Simulation summary

1T-platinum disulfide (P3̄m1) | r²SCAN+rVV10 | unit cell volume (3 atoms) 56.11 Å³
Al₂Ag₆Ca₃Sr (R3m) | PET-MAD-S 1.6 (machine-learned potential) | unit cell volume (hexagonal axes) 802.0 Å³ | number of formula units Z 3 | volume per atom 22.28 Å³
Ag2CuF6 (P21/c) | r²SCAN | unit cell volume 244.1 Å³ | number of formula units Z 2
Ta₃ZrN₂ (P31m) | r²SCAN | unit cell volume 249.3 Å³ | number of atoms in the cell 18
Cs6WP4 (P63mc) | r²SCAN+rVV10 | unit cell volume (22 atoms) 852.3 Å³
Al₂S₂Te (C2/m) | SevenNet-l3i5+D3(BJ) (machine-learned potential) | unit cell volume 468.4 Å³ | number of formula units Z 4
cubic perovskite strontium chromite (Pm3̄m) | r²SCAN | unit cell volume (5 atoms) 55.35 Å³
HfSi3O8 (P2/m) | revPBE | unit cell volume 111.8 Å³ | number of atoms in the cell 12
PbAg₇P₃S₁₂ (P2₁/c) | r²SCAN0 (remark: it relaxed far from the starting structure) | unit cell volume 2044 Å³ | number of atoms in the cell 92
SnSi2S6 (C2/c) | r²SCAN+rVV10 | unit cell volume (36 atoms) 836.6 Å³
HfK₂H₆ (P6̄2m) | MS2 | unit cell volume (Z = 1) 112.0 Å³ | volume per atom 12.44 Å³
Ti₃SnO₈ (P3m1) | GGA-PBEsol | unit cell volume 304.2 Å³ | number of atoms in the cell 12
InNbRb₄P₄ (I222) | r²SCAN | unit cell volume 653.8 Å³ | number of formula units Z 2
LaLi₃F₆ (P2₁/m) | r²SCAN+U | unit cell volume 220.0 Å³ | number of atoms in the cell 20
CoCeGeH (P4/nmm) | r²SCAN | unit cell volume 117.0 Å³ | number of formula units Z 2 | volume per atom 14.63 Å³
MgPtRhIn (F-43m) | GGA-PBEsol | unit cell volume (16 atoms) 253.7 Å³ | volume per atom 15.85 Å³
Zr2Mn2C3 (C2/m) | r²SCAN | unit cell volume 171.8 Å³ | number of atoms in the cell 14 | volume per atom 12.27 Å³
La₃YSb₃Bi (Immm) | MACE-MPA-0 (machine-learned potential) | unit cell volume 551.2 Å³ | number of atoms in the cell 16
Al₂TaO₄ (Imma) | SevenNet-0 (machine-learned potential) | unit cell volume (28 atoms) 296.2 Å³ | volume per atom 10.58 Å³
Ag₂GeTe₃ (Imm2) | SevenNet-0 (machine-learned potential) | unit cell volume 388.9 Å³ | number of formula units Z 2
Be₄HgCdS₆ (P3m1) | PET-OMat-S (machine-learned potential) | unit cell volume 216.2 Å³ | number of formula units Z 1
TiCdBaTe₄ (Ama2) | r²SCAN+rVV10 | unit cell volume 1014 Å³ | number of atoms in the cell 28 | volume per atom 36.23 Å³
TiSi₂N₄ (P4₁22) | r²SCAN | unit cell volume 254.2 Å³ | number of atoms in the cell 28
Zr₂B (R3̄m) | r²SCAN | unit cell volume (hexagonal axes) 306.4 Å³ | number of atoms in the cell 18 | volume per atom 17.02 Å³